DFT results

the BaHf0.5Ge0.5O3–LaSc0.5Lu0.5O3 heterointerface, pseudomorphic on LaSc0.5Lu0.5O3(001) was studied in a dielectric-dependent hybrid+SOC, where its barrier height for holes going from BaHf0.5Ge0.5O3 to LaSc0.5Lu0.5O3 equals -0.467 eV, its calculated band gap Eg of BaHf0.5Ge0.5O3 equals 5.935 eV and its calculated band gap Eg of LaSc0.5Lu0.5O3 equals 6.315 eV.

Within a dielectric-dependent hybrid+SOC, the β-Al0.75In0.5Ga0.75O3–β-(Al0.25Ga0.75)2O3 heterointerface, pseudomorphic on β-(Al0.25Ga0.75)2O3(001) (remark: this method failed a lab check: barrier for holes) is found to have a barrier height for holes going from β-Al0.75In0.5Ga0.75O3 to β-(Al0.25Ga0.75)2O3 of 0.167 eV.

the AlGaN (18.75% Al)–In0.0625Al0.3125Ga0.625N heterointerface, pseudomorphic on GaN(0001) was studied in HSE06+SOC (remark: this method failed a lab check: barrier for holes), where its barrier height for holes going from Al0.1875Ga0.8125N to In0.0625Al0.3125Ga0.625N equals -0.078 eV.

In0.125Ga0.875N/In0.25Ga0.75N on GaN(0001) was studied in HSE06+SOC (remark: this method failed a lab check: barrier for holes), where its barrier height for holes going from In0.125Ga0.875N to In0.25Ga0.75N equals -0.134 eV.

the SiGe (90.625% Ge)–ZnS0.5Se0.125Te0.375 heterointerface, pseudomorphic on Ge(110) was studied in HSE06+SOC, where its barrier height for holes going from Si0.09375Ge0.90625 to ZnS0.5Se0.125Te0.375 equals 1.140 eV, its calculated band gap Eg of Si0.09375Ge0.90625 equals 0.749 eV and its calculated band gap Eg of ZnS0.5Se0.125Te0.375 equals 2.164 eV.

the Ba0.5Sr0.5Ti0.5Ge0.5O3–K0.5Ag0.5TaO3 heterointerface, pseudomorphic on SrTiO3(001) was studied in a dielectric-dependent hybrid+SOC, where its barrier height for holes going from Ba0.5Sr0.5Ti0.5Ge0.5O3 to K0.5Ag0.5TaO3 equals -0.096 eV, its calculated band gap Eg of Ba0.5Sr0.5Ti0.5Ge0.5O3 equals 4.529 eV and its calculated band gap Eg of K0.5Ag0.5TaO3 equals 3.496 eV.

Ge/ZnS0.1875Se0.8125 on Ge(110) was studied in HSE06+SOC, where its barrier height for holes going from Ge to ZnS0.1875Se0.8125 equals 1.62 eV, its calculated band gap Eg of Ge equals 0.716 eV and its calculated band gap Eg of ZnS0.1875Se0.8125 equals 2.36 eV.

the Sr0.5Pb0.5Zr0.75Hf0.25O3–LaScO3 heterointerface, pseudomorphic on LaScO3(001) was studied in a dielectric-dependent hybrid+SOC, where its barrier height for holes going from Sr0.5Pb0.5Zr0.75Hf0.25O3 to LaScO3 equals 0.824 eV, its calculated band gap Eg of Sr0.5Pb0.5Zr0.75Hf0.25O3 equals 4.203 eV and its calculated band gap Eg of LaScO3 equals 6.168 eV.

the ZnS0.125Se0.375Te0.5–InP heterointerface, pseudomorphic on InP(110) was studied in HSE06+SOC, where its barrier height for holes going from ZnS0.125Se0.375Te0.5 to InP equals 0.030 eV, its calculated band gap Eg of ZnS0.125Se0.375Te0.5 equals 1.891 eV and its calculated band gap Eg of InP equals 1.384 eV.

Within HSE06+SOC, the MgZnO (25% Mg)–MgZnO (37.5% Mg) heterointerface, pseudomorphic on ZnO(0001) (remark: this method failed a lab check: barrier for holes) is found to have a barrier height for holes going from Mg0.25Zn0.75O to Mg0.375Zn0.625O of 0.121 eV.

Within HSE06+SOC, the In0.375Ga0.625P0.375Sb0.625–ZnCdSe (75% Zn) heterointerface, pseudomorphic on InP(110) is found to have a barrier height for holes going from In0.375Ga0.625P0.375Sb0.625 to Zn0.75Cd0.25Se of 1.373 eV and a calculated band gap Eg of Zn0.75Cd0.25Se of 1.783 eV.

Within HSE06+SOC, the Ge–Si0.625Ge0.25Sn0.125 heterointerface, pseudomorphic on Ge(001) is found to have a barrier height for holes going from Ge to Si0.625Ge0.25Sn0.125 of 0.291 eV, a calculated band gap Eg of Ge of 0.716 eV and a calculated band gap Eg of Si0.625Ge0.25Sn0.125 of 0.744 eV.